DFT results

A vacancy on the S sublattice (VS) in Cd$_2$HgMgS$_4$ in I$\bar{4}$2m was studied in HSE06, where its transition level above valence band (+2/0) equals 1.27 eV and its transition level below conduction band (+2/0) equals 0.95 eV.
Within r²SCAN+U, CuLi$_3$O$_3$ in P4$_2$/mnm (NSP calculation) is found to have a density of 3.29 g/cm³. Experiment gives CuLi3O3 (Li3AuO3 type, P42/mnm) a density of 3.17 g/cm³ (powder).